First-principles data

According to DFT-r2SCAN, a (110) slab of HfTiNbSn (thickness of about 12 Å, with substitution of the outermost Sn by In) has a work function of 4.5 eV.